First-principles data

[r2SCAN+rVV10] Si0.63Mg0.37O0.99N0.43 glass (remark: a learned potential made the glass; this method failed its lab check; its conductivities tend to be low): κ_AF at 100 K = 0.483 W/(m K), κ_AF at 150 K = 0.725 W/(m K), κ_AF at 200 K = 0.897 W/(m K), κ_AF at 250 K = 1.02 W/(m K), κ_AF at 400 K = 1.23 W/(m K), κ_AF at 500 K = 1.30 W/(m K)